At the r²SCAN+rVV10 level, BiAuO₂ in P2₁/m, monoclinic (remark: without LO-TO splitting) shows a highest-frequency Γ mode without LO–TO splitting of 617 cm-1.